First-principles data

formula	space group	system	method	result
AcZnSnH	P3m1, no. 156	-	r2SCAN	m* of holes parallel to the (001) plane 0.11 m₀; effective mass of holes in the c direction 0.43 m₀
Cd₄Zn₂SeS₃Te₂	C2, no. 5	(001) biaxial strain, ε = -3%	Stillinger-Weber (force field)	lowest zone-center optical phonon frequency (negative if imaginary) 76.87 cm-1